DFT results

formula	space group	functional	result
Bi2Zr6N5	R-3m, no. 166	r2SCAN+rVV10	unit cell volume (hexagonal axes) 608.0 Å³; number of atoms in the cell 39; volume per atom 15.59 Å³
MgHg2ZnS4	R3m, no. 160	PBEsol+D3(BJ)	unit cell volume (hexagonal axes) 545.4 Å³; number of atoms in the cell 24; volume per atom 22.72 Å³
LuYAl2O6	P21/m, no. 11	r2SCAN meta-GGA	unit cell volume (Z = 2) 201.0 Å³
Y2Sn3Si2	C2/m, no. 12	mBEEF	unit cell volume (14 atoms) 324.3 Å³
Be8AlSn7As16	I-4	r2SCANh	unit cell volume 1393 Å³; number of formula units Z 2; volume per atom 21.76 Å³
BiNbO4	P-1	MACE-MPA-0+D3(BJ) (machine-learned potential)	unit cell volume 330.4 Å³; number of formula units Z 4
KO	P-62m, no. 189	PET-OMat-S (machine-learned potential)	unit cell volume 226.5 Å³; number of atoms in the cell 12; volume per atom 18.88 Å³
Sn3GeO8	Cmmm	r2SCAN+D3(BJ)	unit cell volume (24 atoms) 270.7 Å³
LiMgInO3	Imm2, no. 44	r2SCAN+rVV10	unit cell volume (12 atoms) 121.4 Å³
foordite SnNb2O6	-	r2SCAN meta-GGA	unit cell volume 469.4 Å³; number of formula units Z 4; volume per atom 13.04 Å³
AlHfTaO6	Pbcn, no. 60	r2SCAN meta-GGA	unit cell volume (36 atoms) 389.2 Å³
U2O5	C2/m, no. 12	r2SCAN+U	unit cell volume 188.3 Å³; number of atoms in the cell 14
Ge2BiGaTe5	P3m1	rev-vdW-DF2	unit cell volume (Z = 1) 260.8 Å³
K2CuAuCl6	P-1	HSEsol	unit cell volume (Z = 1) 264.6 Å³; volume per atom 26.46 Å³
L12 Fe3Pt	-	DFT (PBEsol)	unit cell volume 49.31 Å³; number of formula units Z 1; volume per atom 12.33 Å³
SnSb4Te7	P-3m1	DFT-LDA	unit cell volume (Z = 1) 373.8 Å³; volume per atom 31.15 Å³
OF2	Aea2, no. 41	r2SCAN+rVV10	unit cell volume (12 atoms) 166.0 Å³; volume per atom 13.83 Å³
CdAsP	I212121, no. 24	r2SCAN+rVV10	unit cell volume 280.7 Å³; number of atoms in the cell 12
Sb6S2Se2Te5	C2/m, no. 12	r2SCAN+D3(BJ)	unit cell volume (Z = 2) 901.8 Å³
CaCo2Zn3	P6/mmm, no. 191	DFT (PBE)	unit cell volume 95.10 Å³; number of atoms in the cell 6; volume per atom 15.85 Å³
LuAg2	I4/mmm, no. 139	r2SCAN0	unit cell volume (6 atoms) 121.2 Å³
ScBiFe2O6	R3, no. 146	RPBE	unit cell volume (hexagonal axes) 370.0 Å³; number of formula units Z 3; volume per atom 12.33 Å³
TiNb3Ga4	Pmm2, no. 25	PET-MAD-S 1.6 (machine-learned potential)	unit cell volume 131.6 Å³; number of formula units Z 1; volume per atom 16.44 Å³
Al5PSb4	Imm2, no. 44	DFT (PBEsol)	unit cell volume 543.4 Å³; number of formula units Z 2